Compound	Symmetry	System	Method	Remark	Result
SrCo2O4	No. 11	-	r²SCAN+U	-	phonon entropy S_ph(50 K) 3.5 J/(mol K); phonon entropy S_ph(100 K) 18.9 J/(mol K); phonon entropy S_ph(200 K) 63.7 J/(mol K); phonon entropy S_ph(298 K) 107.8 J/(mol K); phonon entropy S_ph(600 K) 209.3 J/(mol K); phonon entropy S_ph(1000 K) 293.3 J/(mol K)
ZnBe3Te4	No. 215	-	r2SCAN meta-GGA	-	mean atomic volume V_at (T = 300 K) 24.38 A^3/atom; ρ(300 K) 5.13 g/cc; static-lattice bulk modulus 57 GPa; inverse compressibility at 0 K 56 GPa; inverse compressibility at 300 K 55 GPa; heat capacity at constant pressure (T = 300 K) 176.0 J/(mol K)
Nb3Fe8In	No. 156	-	r2SCAN meta-GGA	-	energy above hull (E_hull) 25 meV/atom; cohesive energy per atom 4.93 eV atom⁻¹; DOS at E_F 0.80 per eV per atom; unenhanced Sommerfeld coefficient γ 22.6 mJ/(mol K²); density ρ 8.41 g/cc
VRu3	-	(111) slab, thickness ≈ 9 Å, Ir substituted for the outermost Ru	PBEsol+DMFT	-	electronic specific heat coefficient 11.528 mJ/(mol K²)
CoMnTeO6	No. 102	-	r²SCAN+U	-	phonon entropy S_ph(50 K) 4.5 J/(mol K); phonon entropy S_ph(100 K) 24.3 J/(mol K); phonon entropy S_ph(200 K) 83.7 J/(mol K); phonon entropy S_ph(298 K) 141.3 J/(mol K); phonon entropy S_ph(600 K) 271.8 J/(mol K); phonon entropy S_ph(1000 K) 380.7 J/(mol K)
amorphous Al65Si19B16 oxynitride with 38% N	-	-	r²SCAN+rVV10	a learned potential made the glass	phonon contribution to the entropy at 300 K 1.43 k_B per atom; E_ZPE 102 meV/atom
LaIrGe2Si	No. 107	-	r2SCAN meta-GGA	-	energy above hull (E_hull) 21 meV/atom; cohesive energy per atom 5.49 eV atom⁻¹; DOS at E_F 0.30 per eV per atom; unenhanced Sommerfeld coefficient γ 3.55 mJ/(mol K²); density ρ 8.66 g/cc; formation energy per atom including spin-orbit coupling -0.792 eV atom⁻¹
Y2Rh4ZnGa3	No. 115	-	r2SCAN meta-GGA	-	energy above hull (E_hull) 20 meV/atom; cohesive energy per atom 4.82 eV atom⁻¹; DOS at E_F 0.44 per eV per atom; unenhanced Sommerfeld coefficient γ 10.4 mJ/(mol K²); density ρ 8.13 g/cc
W7Mo24Pt	No. 225	-	a learned potential, quasi-harmonic to first order, at constant pressure, without any electrons' part, on a structure that the potential relaxed and DFT didn't	-	constant-pressure heat capacity at 300 K from a machine-learning potential 749 J/(mol K)
HfRh4Zn3	No. 166	-	r2SCAN meta-GGA	-	energy above hull (E_hull) 16 meV/atom; cohesive energy per atom 4.76 eV atom⁻¹; DOS at E_F 0.40 per eV per atom; unenhanced Sommerfeld coefficient γ 7.52 mJ/(mol K²); density ρ 11.49 g/cc; formation energy per atom including spin-orbit coupling -0.693 eV atom⁻¹
RuB (ruthenium monoboride)	No. 187	ε_biax = -2% in the (10-10) plane	PBEsol+DMFT	-	electronic specific heat coefficient 1.382 mJ/(mol K²)
TaNb3Se8	No. 166	-	r²SCAN+rVV10	-	energy above hull (E_hull) 50 meV/atom; cohesive energy per atom 5.13 eV atom⁻¹; DOS at E_F 0.61 per eV per atom; unenhanced Sommerfeld coefficient γ 17.2 mJ/(mol K²); density ρ 6.69 g/cc; formation energy per atom including spin-orbit coupling -0.942 eV atom⁻¹
W50B40Ir10 glass	-	-	r2SCAN meta-GGA	a learned potential made the glass	electronic density of states at the Fermi energy 0.41 per eV per atom; Sommerfeld constant from the bare density of states 1.18 ×10⁻⁴ k_B/K per atom
Ag2SbTe2Se	No. 36	-	r²SCAN+rVV10	-	energy above hull (E_hull) 115 meV/atom; cohesive energy per atom 2.83 eV atom⁻¹; DOS at E_F 0.60 per eV per atom; unenhanced Sommerfeld coefficient γ 8.46 mJ/(mol K²); density ρ 6.35 g/cc; formation energy per atom including spin-orbit coupling -0.026 eV atom⁻¹
Ti9Co8Sn3C6	No. 123	double counting: fixed, bands: pbesol, kelvin: 600	PBEsol+DMFT at 600 K with a fixed double counting	-	spectral weight on magnetic ions normalised to the total at the poorer edge of the DMFT energy gap, assigned 0 if there is no gap or a broad band sets it 0.00 %; electronic heat capacity coefficient by DMFT 112 mJ/(mol K²)
Cr4Ni	No. 69	-	r2SCAN meta-GGA	-	energy above hull (E_hull) 57 meV/atom; cohesive energy per atom 3.66 eV atom⁻¹; DOS at E_F 0.56 per eV per atom; unenhanced Sommerfeld coefficient γ 6.60 mJ/(mol K²); density ρ 7.11 g/cc
NbMo3S7Se	No. 156	-	PBEsol+DMFT	-	electronic specific heat coefficient 7.26 mJ/(mol K²)
TaPtAl	F-43m	-	r2SCAN meta-GGA	-	heat capacity at constant volume (50 K) 16.8 J/(mol K); heat capacity at constant volume (100 K) 41.4 J/(mol K); heat capacity at constant volume (200 K) 62.4 J/(mol K); heat capacity at constant volume (298 K) 68.7 J/(mol K); heat capacity at constant volume (600 K) 73.2 J/(mol K); heat capacity at constant volume (1000 K) 74.1 J/(mol K)
Ta2V3	Fmmm	at 4 GPa	PBEsol+DMFT	-	electronic specific heat coefficient 19.415 mJ/(mol K²)
ZnIn2SnSb4	No. 121	-	r²SCAN+rVV10	-	phonon entropy S_ph(50 K) 63.2 J/(mol K); phonon entropy S_ph(100 K) 146.4 J/(mol K); phonon entropy S_ph(200 K) 264.8 J/(mol K); phonon entropy S_ph(298 K) 340.0 J/(mol K); phonon entropy S_ph(600 K) 476.8 J/(mol K); phonon entropy S_ph(1000 K) 578.4 J/(mol K)
CuAu2Al2	Pmmn	-	r2SCAN meta-GGA	-	energy above hull (E_hull) 48 meV/atom; cohesive energy per atom 3.88 eV atom⁻¹; DOS at E_F 0.31 per eV per atom; unenhanced Sommerfeld coefficient γ 3.65 mJ/(mol K²); density ρ 10.15 g/cc; formation energy per atom including spin-orbit coupling -0.326 eV atom⁻¹
Ti12AgIn3	No. 123	-	r2SCAN meta-GGA	-	energy above hull (E_hull) 32 meV/atom; cohesive energy per atom 4.27 eV atom⁻¹; DOS at E_F 0.59 per eV per atom; unenhanced Sommerfeld coefficient γ 22.1 mJ/(mol K²); density ρ 5.81 g/cc
ZrMn3Zn9	C2/m	-	r2SCAN meta-GGA	-	energy above hull (E_hull) 42 meV/atom; cohesive energy per atom 2.33 eV atom⁻¹; DOS at E_F 0.24 per eV per atom; unenhanced Sommerfeld coefficient γ 7.4 mJ/(mol K²); density ρ 7.22 g/cc
BiCdS2Br	No. 12	-	r2SCAN meta-GGA	-	heat capacity at constant volume (50 K) 53.5 J/(mol K); heat capacity at constant volume (100 K) 88.0 J/(mol K); heat capacity at constant volume (200 K) 112.0 J/(mol K); heat capacity at constant volume (298 K) 118.5 J/(mol K); heat capacity at constant volume (600 K) 123.0 J/(mol K); heat capacity at constant volume (1000 K) 124.0 J/(mol K)